First-principles data

When LaRhIn2 (space group Cmcm) is calculated with PBEsol+DMFT, the largest lasting moment of a d shell in the paramagnet is 0.000 μB, the largest instantaneous moment of a d shell is 1.156 μB and the mass enhancement of the quasiparticles is 1.028.
When Sr2CaFe3Si6 (space group C2/m) is calculated with PBEsol+DMFT, the largest lasting moment of a d shell in the paramagnet is 0.309 μB, the largest instantaneous moment of a d shell is 1.689 μB and the mass enhancement of the quasiparticles is 1.287.
We ran PBEsol+DMFT on Mn4Rh4CoIr3Si4 (space group P-43m) and found that its largest lasting moment of a d shell in the paramagnet is 3.748 μB and its largest instantaneous moment of a d shell is 3.873 μB.
When LiCo2GaO4 (space group I-42m) is calculated with PBEsol+DMFT (remark: not the ground state), the largest lasting moment of a d shell in the paramagnet is 2.857 μB and the largest instantaneous moment of a d shell is 2.883 μB.
When Rh2Pt5 (space group C2/m) is calculated with PBEsol+DMFT, the largest lasting moment of a d shell in the paramagnet is 0.262 μB, the largest instantaneous moment of a d shell is 1.311 μB and the mass enhancement of the quasiparticles is 1.121.
We ran PBEsol+DMFT on CaRhCoP2 (space group I-4m2) (+4.5% shear strain between [110] and [001]) and found that its largest lasting moment of a d shell in the paramagnet is 0.451 μB, its largest instantaneous moment of a d shell is 1.426 μB and its mass enhancement of the quasiparticles is 1.580.
When Y2Mo2O7 (space group Fd-3m) (-1% biaxial strain in the (001) plane) is calculated with PBEsol+DMFT, the largest lasting moment of a d shell in the paramagnet is 1.657 μB, the largest instantaneous moment of a d shell is 2.139 μB and the mass enhancement of the quasiparticles is 4.086.
When Ru2AlGa (space group P4/mmm) is calculated with PBEsol+DMFT, the largest lasting moment of a d shell in the paramagnet is 0.152 μB, the largest instantaneous moment of a d shell is 1.435 μB and the mass enhancement of the quasiparticles is 1.221.
We ran PBEsol+DMFT on Sc3CoIn2 (space group P4/mmm) (+1.2% biaxial strain in the (110) plane) and found that its largest lasting moment of a d shell in the paramagnet is 0.517 μB, its largest instantaneous moment of a d shell is 1.497 μB and its mass enhancement of the quasiparticles is 1.336.
When Ti4ZnInO2 (space group P-6m2) (+2.4% biaxial strain in the (10-10) plane, other dimensions held) is calculated with PBEsol+DMFT, the largest lasting moment of a d shell in the paramagnet is 0.265 μB, the largest instantaneous moment of a d shell is 1.650 μB and the mass enhancement of the quasiparticles is 1.313.
We ran PBEsol+DMFT on Hg replacing Al in MnAl (space group P4/mmm) (1 in 16) and found that its largest lasting moment of a d shell in the paramagnet is 2.409 μB and its largest instantaneous moment of a d shell is 2.856 μB.
When Ta3NbFe4Co4Ga4 (space group P-43m) (at 6 GPa) is calculated with PBEsol+DMFT, the largest lasting moment of a d shell in the paramagnet is 0.531 μB, the largest instantaneous moment of a d shell is 1.726 μB and the mass enhancement of the quasiparticles is 1.774.
We ran PBEsol+DMFT on MnCo2Ge (space group Fm-3m) (+1% biaxial strain in the (111) plane) and found that its largest lasting moment of a d shell in the paramagnet is 3.394 μB and its largest instantaneous moment of a d shell is 3.575 μB.
When TaCoAl2 (space group P4/mmm) is calculated with PBEsol+DMFT, the largest lasting moment of a d shell in the paramagnet is 0.214 μB, the largest instantaneous moment of a d shell is 1.322 μB and the mass enhancement of the quasiparticles is 1.325.
We ran PBEsol+DMFT on hexagonal Mn3Ge (space group P63/mmc) (-1.2% biaxial strain in the (11-20) plane) and found that its largest lasting moment of a d shell in the paramagnet is 2.998 μB and its largest instantaneous moment of a d shell is 3.311 μB.
When Hf2CoIn (space group P4/mmm) is calculated with PBEsol+DMFT, the largest lasting moment of a d shell in the paramagnet is 0.559 μB, the largest instantaneous moment of a d shell is 1.510 μB and the mass enhancement of the quasiparticles is 1.414.